{"compound": "CdAlSiAs3", "space_group": "I-42d", "method": "DFT-HSE06", "unit-cell volume (48 atoms) [Å³]": 1131, "volume per atom [Å³]": 23.56}
{"compound": "CaPtBe2", "space_group": "R-3m", "method": "DFT-r2SCAN", "conventional cell volume (hexagonal axes, 36 atoms) [Å³]": 559.1}
{"compound": "Ca4N2ClI", "space_group": "P-6m2", "method": "DFT-PBEsol", "volume of the conventional unit cell [Å³]": 161.9, "number of formula units Z": 1}
{"compound": "Hf2ZrGa3", "space_group": "Cmmm", "method": "DFT-r2SCAN", "cell volume (Z = 2) [Å³]": 219.1}
{"compound": "Ba2GeBi2", "space_group": "C2/m", "method": "DFT-PBEsol", "unit cell volume [Å³]": 719.6, "number of formula units Z": 4}
{"compound": "D022 NbPd3", "space_group": "I4/mmm", "method": "DFT-PBEsol", "volume of the unit cell [Å³]": 119.6, "number of formula units Z": 2}
{"compound": "Hf4Zr4CN", "space_group": "C2/m", "method": "BEEF-vdW", "unit-cell volume (20 atoms) [Å³]": 378.3}
{"compound": "AuInSe2", "space_group": "P3m1", "method": "DFT-PBE", "conventional cell volume (4 atoms) [Å³]": 118.3, "volume per atom [Å³]": 29.56}
{"compound": "MgZn4S4Te", "space_group": "Imm2", "method": "DFT-PBEsol", "conventional cell volume [Å³]": 430.6, "number of formula units Z": 2}
{"compound": "KLaSn2O6", "space_group": "P4/mmm", "method": "SevenNet-0 (machine-learned potential)", "conventional cell volume [Å³]": 138.5, "number of formula units Z": 1}
{"compound": "Si3Ge2Sn", "space_group": "I-4m2", "method": "TM", "volume of the unit cell [Å³]": 271.4, "number of formula units Z": 2}
{"compound": "CeNiHg", "space_group": "P-62m", "method": "SG4", "unit cell volume [Å³]": 177.5, "number of atoms in the cell": 9}
{"compound": "Ru2Ge", "space_group": "P-62m", "method": "SCAN+rVV10", "unit-cell volume [Å³]": 125.8, "number of formula units Z": 3}
{"compound": "SnTiTe4", "space_group": "P2/m", "method": "rVV10", "cell volume V [Å³]": 187.6, "number of atoms in the cell": 6}
{"compound": "chalcopyrite MgSnP2", "method": "DFT-PBEsol", "conventional cell volume [Å³]": 397.1, "number of formula units Z": 4}
{"compound": "Cs2NaGaCl6", "space_group": "R-3m", "method": "DFT-PBE", "unit cell volume (hexagonal axes, 60 atoms) [Å³]": 1799}
{"compound": "HfGaIr2", "space_group": "Fm-3m", "method": "r2SCAN+rVV10", "cell volume V (16 atoms) [Å³]": 249.0}
{"compound": "YMnB", "space_group": "Cmcm", "method": "r2SCAN+rVV10", "unit cell volume (12 atoms) [Å³]": 203.5}
{"compound": "Al2NP", "space_group": "R-3m", "method": "DFT-PBEsol", "volume of the unit cell (hexagonal axes) [Å³]": 141.6, "number of atoms in the cell": 12}
{"compound": "La4Ag3Cu", "space_group": "P4/mmm", "method": "DFT-PBEsol", "volume of the conventional unit cell [Å³]": 204.2, "number of atoms in the cell": 8}
{"compound": "Cu4Ge2S2TeSe3", "space_group": "P1", "method": "PET-OMat-S (machine-learned potential)", "volume of the conventional unit cell (12 atoms) [Å³]": 263.1}
{"compound": "monoclinic Pr2O3", "method": "DFT-r2SCAN", "volume of the unit cell [Å³]": 486.9, "number of formula units Z": 6}
{"compound": "BaVO(H2PO4)(PO4)·H2O", "space_group": "P2_1/c", "method": "r2SCAN+U", "cell volume [Å³]": 776.9, "number of atoms in the cell": 72, "volume per atom [Å³]": 10.79}
{"compound": "PtGaI5Cl2", "space_group": "P-1", "method": "r2SCAN+D4", "cell volume V [Å³]": 634.0, "number of atoms in the cell": 18}
{"compound": "InAl", "space_group": "Pm-3m", "method": "DFT-PBEsol", "unit cell volume [Å³]": 42.67, "number of formula units Z": 1}
{"compound": "RuRhCoAl3", "space_group": "Amm2", "method": "DFT-PBEsol", "unit cell volume (12 atoms) [Å³]": 150.8}
{"compound": "PdPtGeSi", "space_group": "Pm", "method": "PET-OMat-S (machine-learned potential)", "unit cell volume (8 atoms) [Å³]": 127.9}
{"compound": "cubic Laves phase LaAl2", "method": "revTPSS", "cell volume V (24 atoms) [Å³]": 527.0}
{"compound": "livingstonite (HgSb4S8)", "method": "DFT-HSE06", "unit cell volume (Z = 8) [Å³]": 2738}
{"compound": "Na2SnCPO7", "space_group": "P2_1/m", "method": "MACE-MPA-0 (machine-learned potential)", "cell volume V [Å³]": 342.7, "number of formula units Z": 2, "volume per atom [Å³]": 14.28}
{"compound": "Hf3TaNb2C6", "space_group": "C2/m", "method": "DFT-PBEsol", "cell volume [Å³]": 277.2, "number of formula units Z": 2}
{"compound": "Co2Si3", "space_group": "Pcca", "method": "DFT-r2SCAN", "conventional cell volume (Z = 4) [Å³]": 234.2}